Simulation summary

crystal  space group  theory  calculated minimum direct band gap (G0W0+SOC) [eV]  calculated offset of the smallest direct gap above the band gap in G0W0 with SOC [eV]
tetragonal BaZrN<sub>2</sub> (barium zirconium nitride)  No. 129  G₀W₀@r²SCAN (with r²SCAN's spin-orbit coupling added)  2.17  0.00
cristobalite-like germanium diselenide  No. 122  G₀W₀@r²SCAN (with r²SCAN's spin-orbit coupling added)  2.93  0.21
orthorhombic LuAP  -  G₀W₀@r²SCAN (with r²SCAN's spin-orbit coupling added)  8.70  0.00
monoclinic strontium aluminate  -  G₀W₀@r²SCAN (with r²SCAN's spin-orbit coupling added)  7.41  0.09